Calculated properties

* In₅PAs₄ (No. 166): r2SCAN unit cell volume (hexagonal axes, 30 atoms) 675.8 Å³
* Sn₂CuCo (No. 164): PBEsol unit-cell volume 69.06 Å³, number of atoms in the cell 4
* Ti2Nb2C3 (R-3m): r2SCAN volume of the conventional unit cell (hexagonal axes, Z = 3) 249.1 Å³
* Re₂O₇ (No. 19): BLYP (remark: it relaxed far from the starting structure) volume of the unit cell 1963 Å³, number of atoms in the cell 72, volume per atom 27.26 Å³
* BaPbO3 (Imma): AM05 unit cell volume (Z = 4) 317.1 Å³
* SnGeSe3 (R-3): PBEsol cell volume V (hexagonal axes, Z = 6) 733.1 Å³, volume per atom 24.44 Å³
* Co (Fm-3m): r2SCAN conventional cell volume 43.61 Å³, number of atoms in the cell 4, volume per atom 10.90 Å³
* L10 PdCu (No. 123): MEAM (force field) volume of the unit cell (2 atoms) 25.41 Å³, volume per atom 12.70 Å³
* NiRhAs (No. 129): PBEsol unit cell volume 77.37 Å³, number of atoms in the cell 6
* BaB2S4 (Cc): r²SCAN+rVV10 volume of the unit cell 586.9 Å³, number of atoms in the cell 28
* CdLiCsF₄ (No. 123): rVV10 cell volume 139.0 Å³, number of formula units Z 1, volume per atom 19.86 Å³
* spinel Ti₂MnO₄: PET-OMat-S (machine-learned potential) unit cell volume 650.6 Å³, number of formula units Z 8
* ZrK₃NaSe₂S₂ (No. 35): PET-MAD-S 1.6+D3(BJ) (machine-learned potential) cell volume V (18 atoms) 931.6 Å³
* MoS₃ (No. 74): CHGNet 0.3.0 (machine-learned potential) unit cell volume 307.2 Å³, number of formula units Z 4
* Zn₄MgS₂Se₃ (No. 160): r²SCAN+rVV10 cell volume V (hexagonal axes, 30 atoms) 654.9 Å³, volume per atom 21.83 Å³
* Ga₉As₈N (No. 1): r2SCAN cell volume 1142 Å³, number of formula units Z 3
* Pa₃Fr₄Si₄O₁₇ (No. 12): r2SCAN volume of the unit cell 1030 Å³, number of atoms in the cell 56, volume per atom 18.40 Å³
* CrInBa₂N₄ (No. 12): r2SCAN unit cell volume 577.9 Å³, number of formula units Z 4, volume per atom 18.06 Å³
* BaGeTeO₆ (No. 188): r²SCAN+rVV10 unit cell volume 260.6 Å³, number of formula units Z 2
* Y₂AsBr₂ (No. 166): r2SCAN cell volume V (hexagonal axes) 434.4 Å³, number of atoms in the cell 15
* beta-YbLaS₃: SOGGA volume of the conventional unit cell 451.9 Å³, number of formula units Z 4
* VNO2F6 (Cmmm): r²SCAN+D3(BJ) unit cell volume 239.6 Å³, number of atoms in the cell 20
* CuAgAu (No. 44): PBEsol unit-cell volume (Z = 2) 90.53 Å³
* Ba3Mn2Ni4As6 (I4/mmm): r2SCAN volume of the unit cell (30 atoms) 634.8 Å³